tetragonal Ti5WCo4 in P4/mmm (at 2.5 GPa) was studied in r2SCAN meta-GGA, where its ΔV/V equals -1.260 %.
trigonal ScInAlN3 in P3m1 (at 4 GPa) was studied in r2SCAN meta-GGA, where its ΔV/V equals -1.730 %.
Within HSE06 hybrid DFT, rhombohedral InGa4PAs4 in R3m (at 2 GPa) is found to have a ΔV/V of -2.638 %.
Within r2SCAN meta-GGA, SrS2 in I4/mcm (at 1.5 GPa) is found to have a ΔV/V of -2.646 %.